crystal	space group	method	result
Pb<sub>4</sub>PtRh	I422	PBE	cell volume (12 atoms) 284.5 Å³; volume per atom 23.70 Å³
Ir2NiCoAl4	Cmmm	PBEsol	cell volume (Z = 2) 199.6 Å³; volume per atom 12.48 Å³
Pd<sub>5</sub>Te<sub>2</sub>	C2/c	r2SCAN	cell volume 510.2 Å³; number of atoms in the cell 28
K3Np2HfS6	C2/m	r2SCAN+rVV10	cell volume (24 atoms) 598.8 Å³